DFT results

## Co3F8·2H2O in #2
r²SCAN+U results
cell volume V (Z = 1): 176.5 Å³
volume per atom: 10.38 Å³

## Ta2NbO6 in P42/mnm
MACE-MPA-0 (machine-learned potential) results
cell volume: 218.5 Å³
number of formula units Z: 2

## Po1 Se3 Si2 in #8
r²SCAN+rVV10 results
cell volume: 368.3 Å³
number of formula units Z: 2

## Au1 Br1 Cs3 I1 in #44
DFT (PBEsol) results
cell volume V: 591.3 Å³
number of atoms in the cell: 12

## Bi1 In3 S6 in #11
r²SCAN+rVV10 results
unit cell volume: 461.2 Å³
number of formula units Z: 2
volume per atom: 23.06 Å³

## Bi2 Cu4 O1 in #38
r²SCAN+rVV10 results
unit cell volume (28 atoms): 463.7 Å³
volume per atom: 16.56 Å³

## Co1 Ir2 Zr4 in #166
DFT (PBEsol) results
unit cell volume (hexagonal axes, Z = 3): 393.5 Å³
volume per atom: 18.74 Å³

## As1 B2 In2 N3 in #25
r2SCAN meta-GGA results
cell volume V: 108.7 Å³
number of formula units Z: 1

## Ga1 P1 Si1 in #156
r2SCAN meta-GGA results
volume of the conventional unit cell: 121.3 Å³
number of atoms in the cell: 6
volume per atom: 20.22 Å³

## Ca2 Ge2 Zn1 in #12
r2SCAN meta-GGA results
unit-cell volume: 442.0 Å³
number of atoms in the cell: 20

## Ge2 In1 Sb1 Te5 in #156
rVV10 results
volume of the unit cell (Z = 2): 563.1 Å³

## In2Ga3As5 in C2
vdW-DF results
unit-cell volume: 557.1 Å³
number of atoms in the cell: 20
volume per atom: 27.86 Å³

## C6 Nb2 Ta3 V1 in #156
r2SCAN meta-GGA results
unit cell volume (Z = 1): 129.8 Å³

## BaS2 in C2/c
r²SCAN+rVV10 results
cell volume V (12 atoms): 350.4 Å³

## As1 Sc1 Te1 in #129
PET-OMAD-S (machine-learned potential) results
unit cell volume (6 atoms): 127.8 Å³

## F1 In1 O1 in #70
r2SCAN meta-GGA results
volume of the conventional unit cell: 605.8 Å³
number of atoms in the cell: 48